Nb2NiS6 in C2/m by r2SCAN+rVV10 → E_f -0.97 eV per atom
C6H6AgClN4O4 in P-1 by r2SCAN+rVV10 → E_f -0.03 eV per atom
Cd₃₁SiSe₂₄S₈ in Cm by HSEsol → E_f -0.69 eV per atom
Rb2SrThO4 in P2/m by r²SCAN → E_f -2.81 eV per atom
Ca₄RuN₄ in P-1 by r2SCAN+rVV10 → E_f -0.82 eV per atom
Ba₃Sr₂In₃ in Immm by r²SCAN → E_f -0.39 eV per atom
antiperovskite Ni₃GaC by HSE06 → E_f -0.11 eV per atom
Y₂Ru₄Ge₃P in P4mm by r²SCAN → E_f -0.84 eV per atom
Y4CSe in C2/c by r²SCAN → E_f -0.86 eV per atom
SrYAgTe₂Se in Cmcm by r2SCAN+rVV10 → E_f -1.53 eV per atom
Ca₂Au₂Bi in P4/mbm by r2SCAN+rVV10 → E_f -0.80 eV per atom
ScHf₂Zn₉ in R-3m by r²SCAN → E_f -0.28 eV per atom
GdNi₄Au in F-43m by r²SCAN → E_f -0.32 eV per atom
ordered Hf₀.₅Ti₀.₅Si₂ in C2/m by r²SCAN → E_f -0.30 eV per atom
TaMoO₅ in P4/nmm by SCAN (remark: doubtful: it includes the strain energy of another functional's geometry) → E_f -2.51 eV per atom
Co₂NiPd₂Pt₅Cu₆ in P1 by HSE06 (remark: doubtful: it includes the strain energy of another functional's geometry) → E_f -0.16 eV per atom
Sb₂AsTe in R-3m by r2SCAN+rVV10 → E_f 0.05 eV per atom
Tl₅NdS₄ in C2/m by HSEsol → E_f -0.83 eV per atom
TaPtSe₄ in P-3m1, m/n superlattice, m = 1, n = 1 by LDA → E_f -0.57 eV per atom
CaLaSc₂Ta₄O₁₂ in Pmmm by r2SCANh → E_f -3.26 eV per atom
SrRhCu₂Ga₄ in R-3m by r²SCAN → E_f -0.38 eV per atom
TiSnO₄ in I4₁md by r2SCAN+D3(BJ) → E_f -2.59 eV per atom
La₂Po₅O₁₃ in I-4m2 by HSE06 → E_f -1.46 eV per atom
Ca₃Nd₂PuN₆ in C2/m by r²SCAN → E_f -1.35 eV per atom